DFT results

Ba2ZnSbBi (space group Cmc2_1, No. 36) by PBEsol (remark: doubtful: the gap is so narrow that the bands may be crossed or inverted) → calculated smallest direct gap 0.040 eV
YLiO2 (space group P63/mmc) by HSE06 → calculated smallest direct gap 4.901 eV, median energy of the optical transitions 10.81 eV
C (space group C2/m), -1% uniaxial strain along [100] by PBEsol → calculated smallest direct gap 4.418 eV [measured: unstrained C (diamond, Fd-3m): smallest direct gap 7.3 eV (Γ25'v to Γ15c)]
wurtzite BeO (space group P63mc), +2.4% uniaxial strain along [1-100] by revM11 → calculated smallest direct gap 15.49 eV [measured: unstrained BeO (P63mc): band gap 10.6 eV]